DFT results

Q: What does r²SCAN+U+rVV10 give for TaVI6 (P-31m)?
A: The magnetic moment on the tantalum atom is -0.54 Bohr magnetons and the magnetic moment on the vanadium atom is 2.54 Bohr magnetons.

Task: estimate the r²SCAN+rVV10 result for CsYVS4 (P21/m).
Answer: magnetic moment on the vanadium atom 0.84 Bohr magnetons

Q: What does r2SCAN give for Y4NiBi (P21/m)?
A: The magnetic moment on the nickel atom is -0.03 Bohr magnetons.

Task: estimate the r2SCAN result for BaCuMnS3 (Cmcm).
Answer: magnetic moment on the copper atom -0.11 Bohr magnetons and magnetic moment on the manganese atom 4.01 Bohr magnetons

Task: estimate the r2SCAN result for MnAgAuAl (F-43m).
Answer: magnetic moment on the manganese atom 4.11 Bohr magnetons, magnetic moment on the gold atom 0.04 Bohr magnetons and magnetic moment on the aluminum atom -0.07 Bohr magnetons

Task: estimate the r2SCAN result for CeNi5 (P6/mmm).
Answer: magnetic moment on the cerium atom -0.47 Bohr magnetons

Task: estimate the r2SCAN result for RaGdF5 (C2/c).
Answer: magnetic moment on the gadolinium atom 6.87 Bohr magnetons

Q: What does r²SCAN+U+rVV10 give for Mn3CrO8 (R-3m)?
A: The magnetic moment on the manganese atom is 2.71 Bohr magnetons and the magnetic moment on the chromium atom is 1.79 Bohr magnetons.

Task: estimate the r²SCAN+U result for MgNiCo3O8 (R-3m).
Answer: magnetic moment on the nickel atom -1.69 Bohr magnetons and magnetic moment on the cobalt atom 1.08 Bohr magnetons

Q: What does r²SCAN+U give for LiBaVF6 (C2)?
A: The magnetic moment on the vanadium atom is 1.54 Bohr magnetons.

Task: estimate the r2SCAN result for TiNi2Pt8 (C2/m).
Answer: magnetic moment on the titanium atom -0.13 Bohr magnetons and magnetic moment on the nickel atom 0.92 Bohr magnetons

Task: estimate the r2SCAN result for CeGdO2S (P3m1).
Answer: magnetic moment on the cerium atom -0.90 Bohr magnetons and magnetic moment on the gadolinium atom 6.86 Bohr magnetons

Task: estimate the r2SCAN result for Co2GaGe (Fm-3m).
Answer: magnetic moment on the cobalt atom 0.83 Bohr magnetons

Task: estimate the r2SCAN result for Zr3CrCo8 (R3m).
Answer: magnetic moment on the chromium atom 3.31 Bohr magnetons

Q: What does r²SCAN+rVV10 give for GdIrBr6 (C2)?
A: The magnetic moment on the gadolinium atom is 6.96 Bohr magnetons.

Task: estimate the r²SCAN+U result for EuAmZrTiO6 (F-43m).
Answer: magnetic moment on the europium atom 6.81 Bohr magnetons, magnetic moment on the americium atom 6.45 Bohr magnetons, magnetic moment on the zirconium atom 0.03 Bohr magnetons and magnetic moment on the titanium atom 0.15 Bohr magnetons

Q: What does r2SCAN give for CrRhSnO6 (P42nm)?
A: The magnetic moment on the chromium atom is 1.86 Bohr magnetons and the magnetic moment on the rhodium atom is -0.52 Bohr magnetons.

Task: estimate the r²SCAN+rVV10 result for Cs2Ce2HfS6 (C2/m).
Answer: magnetic moment on the cerium atom 0.99 Bohr magnetons

Q: What does r2SCAN give for Mg2Co (Fddd)?
A: The magnetic moment on the cobalt atom is 1.43 Bohr magnetons.

Q: What does r2SCAN give for LaCo2Sb2 (P4/nmm)?
A: The magnetic moment on the lanthanum atom is -0.03 Bohr magnetons.

Q: What does r2SCAN give for YSc5Al3 (P63/mcm)?
A: The magnetic moment on the yttrium atom is 0.19 Bohr magnetons and the magnetic moment on the aluminum atom is -0.03 Bohr magnetons.

Q: What does r2SCAN give for Cr2MnGeN (I4/mcm)?
A: The magnetic moment on the chromium atom is 1.85 Bohr magnetons, the magnetic moment on the manganese atom is -3.16 Bohr magnetons and the magnetic moment on the nitrogen atom is -0.06 Bohr magnetons.

Task: estimate the r2SCAN result for ScTiCu (P4/nmm).
Answer: magnetic moment on the scandium atom 0.10 Bohr magnetons and magnetic moment on the titanium atom 0.05 Bohr magnetons

Task: estimate the r²SCAN+rVV10 result for KLiSbCl6 (P-31c).
Answer: magnetic moment on the antimony atom 0.19 Bohr magnetons and magnetic moment on the chlorine atom 0.11 Bohr magnetons